Simulation summary

Hf3C2Sb (P63/mmc) by SevenNet-l3i5 (machine-learned potential) → volume of the unit cell (12 atoms) 192.2 Å³
MoSn₃S₈ (P3m1, #156) by rev-vdW-DF2 → volume of the unit cell 261.5 Å³, number of formula units Z 1, volume per atom 21.79 Å³
Al₂WO₆ (P4₂/mnm, #136) by HSE06 hybrid DFT → volume of the unit cell (18 atoms) 172.4 Å³, volume per atom 9.580 Å³
CaCd₂Ag₂ (I4/mmm, #139) by r2SCAN meta-GGA → volume of the unit cell 234.1 Å³, number of atoms in the cell 10, volume per atom 23.41 Å³
ScZn₃ (Pm3̄m, #221) by r2SCAN meta-GGA → volume of the unit cell 65.68 Å³, number of formula units Z 1
LiLu2S3 (Immm) by r2SCAN meta-GGA → volume of the unit cell 229.2 Å³, number of atoms in the cell 12
BeCu2Cl4 (I-42m) by GGA-PBEsol → volume of the unit cell 273.4 Å³, number of atoms in the cell 14
HfONH (Pnma, #62) by r²SCAN+D4 → volume of the unit cell (16 atoms) 146.9 Å³
Ti₃C₂Ge MAX phase by r²SCAN+rVV10 → volume of the unit cell 146.7 Å³, number of formula units Z 2
Sr₂CuNiO₃Se (P4/nmm, #129) by r2SCAN meta-GGA → volume of the unit cell (Z = 2) 244.4 Å³, volume per atom 15.27 Å³
α-quartz SiO₂ (P3₁21, #152) by Tersoff (force field) → volume of the unit cell (Z = 3) 123.6 Å³
Ag16Al15BSe8S24 (P1) by r²SCANh → volume of the unit cell 1384 Å³, number of atoms in the cell 64, volume per atom 21.63 Å³